Formula	Space group	System	Theory	Remark	Result	expt.
cubic Cu₃Ga₅P₂Se₆	I4̄3m	-	r2SCAN+rVV10	-	shear modulus 37 GPa; Young's modulus 95 GPa	-
tetragonal Tl₅AuCl₈	I4̄	-	r2SCAN+rVV10	-	average volume per atom 28.8 Å³ per atom	-
monoclinic CaNiP₄O₁₂	C2/c	-	r2SCAN+U	-	specific heat c_v at 298 K 0.685 J/(g K)	-
WAl5	P6322	-	PBEsol + spin-orbit coupling	-	ρ_a(300 K) 10 uOhm cm; electrical resistivity along the c axis at 300 K 16 uOhm cm	-
monoclinic Ba₈Pd₂Pt	C2/m	-	r2SCAN	-	shear modulus 6.0 GPa; Young's modulus 16.0 GPa; ν 0.33; D_calc 4.83 g/cm³; bulk modulus 15.2 GPa	-
monoclinic KNaZnTe₂	C2/c	-	r2SCAN+rVV10	-	mean Bader effective charge Q_B of K 0.82 e; mean Bader effective charge Q_B of Na 0.82 e; mean Bader effective charge Q_B of Zn 0.59 e; mean Bader effective charge Q_B of Te -1.11 e	-
rhombohedral Sn₁₅TaTe₁₆	R3m	-	r2SCANh	-	average volume per atom 32.5 Å³ per atom	-
tetragonal Sr₂MgPd₄Ge₃	P4̄m2	-	r2SCAN	-	ρλ product along the least favorable axis 24.1 ×10⁻¹⁶ Ω m²	-
SrH4P2O6	P-1	-	r2SCAN+rVV10	-	average atomic basin volume of strontium from Bader analysis 16.6 Å³; average atomic basin volume of hydrogen from Bader analysis 5.7 Å³; average atomic basin volume of phosphorus from Bader analysis 3.7 Å³; average atomic basin volume of oxygen from Bader analysis 16.6 Å³	-
BaEu6H2Si3B6O26	P6mm	151Eu Mössbauer spectrum	r2SCAN	-	isomeric shift of Eu referred to EuF₃ 1.5 mm/s	-
tetragonal La₂IrAu₃Ga₄	P4̄m2	-	r2SCAN	-	real part of the dielectric function at 633 nm -3.2; imaginary part of the relative permittivity at 633 nm 18	-
NbIrSn	F-43m	-	LDA	without LO-TO splitting	highest optical phonon frequency at Γ 201 1/cm	-
Tl6SBr4	P4/mnc	-	r2SCAN+rVV10	-	average volume per atom 31.5 Å³ per atom	-
triclinic GaSeTe	P1	-	r2SCAN	-	formation enthalpy -0.34 eV atom⁻¹	-
orthorhombic Er₂Ni₂Al	Immm	dilute limit of Sn doping	r2SCAN	it replaces Al	solution energy E_sol at solute saturation 0.30 eV; volume difference relative to the pure host 6.6 Å³ per solute atom	-
Be on AlAs(110)	-	-	r2SCAN with HSE06 band edges	this method failed a lab check: a barrier's change between two contacts on one III–V crystal; this method failed a lab check: a barrier's change between two nitrides or other such compounds on Si or Ge	n-type SBH 0.638 eV; p-type SBH 1.35 eV	-
monoclinic Ca₂YScS₄	P2/m	-	r2SCAN	-	EFG tensor eigenvalue V_zz for Y -0.40 ×10²¹ V/m²; asymmetry parameter of the electric field gradient at Y 0.06; EFG tensor eigenvalue V_zz for Sc -0.24 ×10²¹ V/m²; asymmetry parameter of the electric field gradient at Sc 0.04; abs(C_Q) for Sc 1.26 MHz; highest-frequency Sc NQR line 0.271 MHz	-
rhombohedral CsPaN₂	R3̄m	-	r2SCAN	-	energy separation ΔE to the next valence band 0.08 eV	-
tetragonal AgHg₂InTe₄	I4̄2m	-	r2SCAN+rVV10	-	one-dimensional rms displacement of Ag atoms at 298 K 0.189 angstrom; one-dimensional rms displacement of Hg atoms at 298 K 0.197 angstrom; one-dimensional rms displacement of In atoms at 298 K 0.140 angstrom; one-dimensional rms displacement of Te atoms at 298 K 0.144 angstrom	-
rhombohedral Al₄C₃	-	substitutional iridium on the aluminum site (4-fold site), 1 out of 36	r2SCAN	-	theoretical width of the largest electronic gap close to E_F 0.932 eV; theoretical HOMO-LUMO energy gap ΔE_HL 0.932 eV	undoped Al4C3 (R-3m): band gap 3.0 eV (approximate value)
K2Po	Fm-3m	-	PBEsol	-	lowest optical phonon frequency at Γ (imaginary shown as negative) 88.02 1/cm; direction-averaged optical dielectric constant 3.961; orientationally averaged refractive index in the long-wavelength limit 1.990; optical birefringence (extraordinary minus ordinary) 0.000	-
orthorhombic MnWN₂	Pbcm	-	r2SCAN	-	valence-band separation E_v1 − E_v2 within the VBM spin channel 0.24 eV	-
tetragonal CeMnCuGe₂	I4̄m2	-	MS-PBEl	-	total magnetic moment per atom 0.90 μB per atom	-
trigonal MgMnTa₂Se₆	P3	-	r2SCAN+rVV10	-	D_calc 6.96 g/cm³; E_compound − E_competing phases 46 meV/atom; DOS(E_F) 0.36 per eV per atom	-